DFT results

- rhombohedral Pd3PtGa4 [R3], slab: large: r2SCAN adsorption energy of H less that of S by r2SCAN 0.86 eV